Calculated properties

Formula & Symmetry & Method & Volume [A^3/atom] \\
\hline
palladium selenide Pd3Se2 & R32 & HSEsol & 18.1 \\